compound & symmetry & theory & total magnetic moment [μB/formula unit] \\
\hline
Li$_{4}$Ga$_{3}$AlGe$_{4}$ & I$\bar{4}$2m & r2SCAN & 0.00 \\